Computed values

[SevenNet-0 (machine-learned potential)] Co3Ti3GeSi2 in #174: lowest zone-center optical phonon frequency (negative if imaginary) = 91.58 1/cm
[DFT (PBEsol)] stannite CZTS: lowest zone-center optical phonon frequency (negative if imaginary) = 73.25 1/cm
[DFT (PBEsol)] Cu2MgGeSe4 in I-42m: lowest zone-center optical phonon frequency (negative if imaginary) = 52.36 1/cm, κl,avg (300 K) = 4.581 W/mK, basal-plane (⊥ c) lattice thermal conductivity at T = 300 K = 4.875 W/mK, lattice thermal conductivity in the c direction at 300 K = 3.994 W/mK, average lattice thermal conductivity of the isotopically pure crystal at 300 K = 4.642 W/mK
[r2SCAN meta-GGA] indium aluminum arsenide In2Al5As7 in #160: lowest zone-center optical phonon frequency (negative if imaginary) = 32.14 1/cm, κl,avg (300 K) = 23.35 W/mK, basal-plane (⊥ c) lattice thermal conductivity at T = 300 K = 29.09 W/mK, lattice thermal conductivity in the c direction at 300 K = 11.89 W/mK, average lattice thermal conductivity of the isotopically pure crystal at 300 K = 23.38 W/mK
[SevenNet-0 (machine-learned potential)] CuLuOS in #67: lowest zone-center optical phonon frequency (negative if imaginary) = 26.43 1/cm
[r2SCAN meta-GGA] potassium strontium tin telluride K2SrSnTe4 in #121, ε_[100] = +0.75%, uniaxial: lowest zone-center optical phonon frequency (negative if imaginary) = 49.35 1/cm, direction-averaged optical dielectric constant = 5.892, directionally averaged long-wavelength refractive index = 2.427
[DFT (PBEsol)] Al2Ga2As3Sb in #42: lowest zone-center optical phonon frequency (negative if imaginary) = 72.08 1/cm
[HSE06 hybrid DFT] monoclinic Cu2SiS3 in Cc: lowest zone-center optical phonon frequency (negative if imaginary) = 64.83 1/cm
[r2SCAN meta-GGA] Si3Se4 in Pbam, -0.8% uniaxial strain along [010]: lowest zone-center optical phonon frequency (negative if imaginary) = 37.44 1/cm
[rigid-ion Morse (force field)] α-quartz silica, +4.5% shear, axes [1-100] and [0001]: lowest zone-center optical phonon frequency (negative if imaginary) = 158.6 1/cm
[r2SCAN meta-GGA] sodium selenide (Na2Se) in #164: lowest zone-center optical phonon frequency (negative if imaginary) = 97.14 1/cm
[DFT (PBEsol)] InGa3P2Bi2 in #38: lowest zone-center optical phonon frequency (negative if imaginary) = 30.30 1/cm